DFT results

r²SCAN+rVV10 predicts that Sb$_{2}$SeTe$_{2}$ [R3m, #160] has a single-axis rms displacement u$_{rms}$ (Sb, 298 K) of 0.139 Å, a single-axis rms displacement u$_{rms}$ (Te, 298 K) of 0.111 Å and a single-axis rms displacement u$_{rms}$ (Se, 298 K) of 0.126 Å.